Crystal	Space group	Method	Calculated least direct gap [eV]
strontium calcium manganese selenide SrCaMnSe3	Cmcm	HSE06 hybrid DFT	2.83
KNaNpO3	P-1	r2SCAN meta-GGA	1.34